Computed values

Q: What does DFT (PBEsol) give for Na2LiSbSeS3 [Cm]?
A: The min. optical phonon freq. at Γ (imag. as negative) is 60.74 cm⁻¹, the average high-frequency dielectric constant is 5.511 and the mean long-wavelength refractive index is 2.348.

Q: What does SevenNet-0 (machine-learned potential) give for Mg3RbCs2H9 [R-3m]?
A: The min. optical phonon freq. at Γ (imag. as negative) is 50.67 cm⁻¹.

Task: estimate the HISS result for AlV5 [Cmmm] (P = 5 GPa).
Answer: min. optical phonon freq. at Γ (imag. as negative) 160.3 cm⁻¹

Q: What does SevenNet-l3i5 (machine-learned potential) give for Cd6Ni3RhCo2 [Immm]?
A: The min. optical phonon freq. at Γ (imag. as negative) is 49.81 cm⁻¹.

Q: What does rVV10 give for Hf4ZrS9Te [P3m1]?
A: The min. optical phonon freq. at Γ (imag. as negative) is 12.80 cm⁻¹.

Task: estimate the PET-MAD-S 1.6 (machine-learned potential) result for ordered Cd0.5Hg0.25Zn0.25S [R3m].
Answer: min. optical phonon freq. at Γ (imag. as negative) 24.11 cm⁻¹, average lattice thermal conductivity at 300 K 1.476 W m⁻¹ K⁻¹, κph(300 K) perpendicular to the c axis 1.870 W m⁻¹ K⁻¹, lattice contribution to the c-axis thermal conductivity at 300 K 0.687 W m⁻¹ K⁻¹ and mean κ_lat of the monoisotopic crystal at T = 300 K 1.500 W m⁻¹ K⁻¹

Task: estimate the PET-OMat-S (machine-learned potential) result for Zn2AuTa3 [P4/mmm].
Answer: min. optical phonon freq. at Γ (imag. as negative) 67.84 cm⁻¹

Task: estimate the rev-vdW-DF2 result for silicon monotelluride [Cmc21] ((010) biaxial strain, ε = -2%).
Answer: min. optical phonon freq. at Γ (imag. as negative) 58.55 cm⁻¹

Task: estimate the DFT (r2SCAN) result for lanthanum oxide fluoride [P4/nmm] (cell parameters taken from PrOF).
Answer: min. optical phonon freq. at Γ (imag. as negative) 108.4 cm⁻¹

Task: estimate the hybrid DFT (HSE06) result for Cu2Ni3La [P6/mmm].
Answer: min. optical phonon freq. at Γ (imag. as negative) 37.13 cm⁻¹

Q: What does DFT (PBEsol) give for InAl3PAs3 [P3m1]?
A: The min. optical phonon freq. at Γ (imag. as negative) is 43.33 cm⁻¹.

Task: estimate the DFT (PBEsol) result for In3ZnSc3Si2 [P-62m].
Answer: min. optical phonon freq. at Γ (imag. as negative) 88.59 cm⁻¹, e-ph resistivity at 300 K (I ∥ ab) 51.50 μΩ-cm, c-axis ρe-ph at 300 K 63.30 μΩ-cm, EPC constant λ 0.527 and 300 K electron mean free path 3.659 nm

Q: What does N12 give for ordered MgSe0.5Te0.5 [P4/mmm]?
A: The min. optical phonon freq. at Γ (imag. as negative) is 40.81 cm⁻¹.

Task: estimate the DFT (PBEsol) result for Hf4PdCu [P4/mmm].
Answer: min. optical phonon freq. at Γ (imag. as negative) 58.35 cm⁻¹, e-ph resistivity at 300 K (I ∥ ab) 21.43 μΩ-cm, c-axis ρe-ph at 300 K 40.09 μΩ-cm, EPC constant λ 0.373 and 300 K electron mean free path 8.984 nm

Task: estimate the hybrid DFT (HSE06) result for Nb3Ta2Ti [P4/mmm] (uniaxially strained by +3% along [110], zero transverse strain).
Answer: min. optical phonon freq. at Γ (imag. as negative) 37.12 cm⁻¹

Task: estimate the optB88-vdW result for wurtzite zinc monoxide [P63mc] (under uniaxial strain of +0.5% in the [1-100] direction).
Answer: min. optical phonon freq. at Γ (imag. as negative) 92.78 cm⁻¹